DFT results

| Crystal | Functional | Remark | Result | experiment |
|---|---|---|---|---|
| Cmcm Pd3Te2(010) on Pbca PdS2(001) | r2SCAN+rVV10 with HSE06 band edges | this method failed a lab check: a barrier's change between two metals on one substrate | electron barrier 0.322 eV; hole barrier 0.584 eV | - |
| PdIn on O-terminated diamond(001) | r2SCAN with HSE06 band edges | this method failed its lab check | electron barrier 3.26 eV; hole barrier 2.04 eV | - |
| interface between NiSi2 and InP(110) | r2SCAN with HSE06 band edges | this method failed a lab check: a barrier's change between two contacts on one III–V crystal; this method failed a lab check: a barrier's change between two nitrides or other such compounds on Si or Ge | electron barrier 0.37 eV; hole barrier 0.97 eV | - |
| P63/mmc Tl(0001) on Pnma LaGaO3(110) | r2SCAN+rVV10 with HSE06 band edges | this method failed a lab check: a barrier's change between two metals on one substrate | electron barrier 1.47 eV; hole barrier 4.03 eV | - |
| Ni(111) on Li2CO3(001) (zabuyelite structure) | r2SCAN+rVV10 with HSE06 band edges | - | electron barrier 4.30 eV | - |
| interface between YIr2 and CdTe(110) | r2SCAN with HSE06 band edges | this method failed its lab check | electron barrier -0.01 eV; hole barrier 1.25 eV | - |
| Pm-3m HfRu(110) on F-43m ZnS(110) | r2SCAN+rVV10 with HSE06 band edges | this method failed a lab check: a barrier's change between two metals on one substrate | electron barrier 0.510 eV; hole barrier 2.89 eV | - |
| δ-NbN(100) on top of Te(10-10) | r2SCAN+rVV10 with HSE06 band edges | this method failed a lab check: a barrier's change between two metals on one substrate | electron barrier 0.42 eV; hole barrier 0.00 eV | - |
| V2AlC(0001) on top of FeGa3(111) | r2SCAN+rVV10 with HSE06 band edges | this method failed a lab check: a barrier's change between two metals on one substrate | electron barrier 0.25 eV; hole barrier 0.67 eV | - |
| Al(110) contact to 1L SnSe2 | r2SCAN+rVV10 with HSE06 band edges | the sheet didn't stay whole; this method failed a lab check: a barrier's change between two contacts, against spectra | electron barrier 0.707 eV; hole barrier 0.728 eV | - |
| Au(100) contact to 1L HfS2 | r2SCAN+rVV10 with HSE06 band edges | this method failed a lab check: a barrier's change between two contacts, against spectra | electron barrier 0.326 eV; hole barrier 1.727 eV | - |
| Cu(001) on a X1 oxyorthosilicate-type La2SiO5(−101) substrate | r2SCAN+rVV10 with HSE06 band edges | - | electron barrier 2.57 eV | - |
| Au(111) on top of K3Bi(0001) | r2SCAN+rVV10 with HSE06 band edges | this method failed a lab check: a barrier's change between two metals on one substrate | electron barrier -0.49 eV | - |
| interface between IrGa and ZnO(0001) | r2SCAN with HSE06 band edges | this method failed its lab check | electron barrier 0.22 eV; hole barrier 2.28 eV | - |
| Rh(111) on an orthorhombic perovskite-type LaGaO3(100) substrate | r2SCAN+rVV10 with HSE06 band edges | - | electron barrier 2.34 eV | - |
| I4/m Hf5Te4(110) on Fm-3m MgSe(100) | r2SCAN+rVV10 with HSE06 band edges | this method failed a lab check: a barrier's change between two metals on one substrate | electron barrier 0.07 eV; hole barrier 2.46 eV | - |
| Fm-3m Al(100) on Pm-3m CsCl(110) | r2SCAN+rVV10 with HSE06 band edges | this method failed a lab check: a barrier's change between two metals on one substrate | electron barrier 2.59 eV; hole barrier 4.00 eV | - |
| Re(0001) on BN(110) (zinc blende structure) | r2SCAN+rVV10 with HSE06 band edges | - | electron barrier 3.10 eV | - |
| interface between ScAs and GaAs(110) | r2SCAN with HSE06 band edges | this method failed a lab check: a barrier's change between two contacts on one III–V crystal; this method failed a lab check: a barrier's change between two nitrides or other such compounds on Si or Ge | electron barrier 0.816 eV; hole barrier 0.410 eV | ScAs on GaAs: Schottky barrier for electrons 0.81 eV (n-type) |
| CoSi2(110) on top of AgInTe2(110) | r2SCAN+rVV10 with HSE06 band edges | this method failed a lab check: a barrier's change between two metals on one substrate | electron barrier 0.19 eV; hole barrier 0.61 eV | - |
| Pm-3m MgPd(111) on P-3m1 Pd3P2S8(0001) | r2SCAN+rVV10 with HSE06 band edges | this method failed a lab check: a barrier's change between two metals on one substrate | electron barrier 0.45 eV; hole barrier 2.07 eV | - |
| NbS2 contact to 1L BiOI | r2SCAN+rVV10 with HSE06 band edges | this method failed a lab check: a barrier's change between two contacts, against spectra | electron barrier 1.33 eV; hole barrier 0.728 eV | - |
| V3Ir on AlN(10-10) | r2SCAN with HSE06 band edges | this method failed its lab check | electron barrier 2.63 eV; hole barrier 2.98 eV | - |
| K(100) on top of Ge(110) | r2SCAN+rVV10 with HSE06 band edges | this method failed a lab check: a barrier's change between two metals on one substrate | electron barrier 0.836 eV; hole barrier -0.165 eV | - |
| Pd(111) on top of MgI2(0001) | r2SCAN+rVV10 with HSE06 band edges | this method failed a lab check: a barrier's change between two metals on one substrate | electron barrier 1.40 eV; hole barrier 2.73 eV | - |
| TiAl2 on diamond(001) | r2SCAN with HSE06 band edges | this method failed its lab check | electron barrier 3.95 eV; hole barrier 1.35 eV | - |
| interface between Pt2Ga3 and 4H-SiC(0001) | r2SCAN with HSE06 band edges | this method failed its lab check | electron barrier 1.69 eV; hole barrier 1.45 eV | - |
| 4H-SiC–a-Hf0.7Ga0.3O1.85 interface | r2SCAN with hybrid band edges | a learned potential made the glass; this method failed a lab check: barrier for electrons | electron barrier 0.726 eV | - |
| interface between Nb2AlC and diamond(111) | r2SCAN with HSE06 band edges | this method failed its lab check | electron barrier 4.41 eV; hole barrier 0.89 eV | - |
| interface between Cr3Si and Si(001), with interfacial S | r2SCAN with HSE06 band edges | this method failed its lab check | electron barrier 0.48 eV; hole barrier 0.64 eV | - |
| NiSi(011) on top of SnS2(0001) | r2SCAN+rVV10 with HSE06 band edges | this method failed a lab check: a barrier's change between two metals on one substrate | electron barrier 0.94 eV; hole barrier 1.34 eV | - |
| Sb(0001) on a wolframite-type MgWO4(−111) substrate | r2SCAN+rVV10 with HSE06 band edges | - | electron barrier 0.82 eV | - |